Computed values

periclase (magnesium oxide) | r2SCAN+D4 | cell volume 73.18 Å³ | number of atoms in the cell 8 | volume per atom 9.147 Å³
Nb3PdTa4 in P4/mmm | r²SCAN | cell volume 141.0 Å³ | number of formula units Z 1 | volume per atom 17.63 Å³
YCu4Si2 in I4/mmm | r²SCAN | cell volume (14 atoms) 195.2 Å³ | volume per atom 13.94 Å³
Mo3N4Ru3 in P4mm | HSE06 (remark: doubtful) | cell volume (Z = 1) 112.0 Å³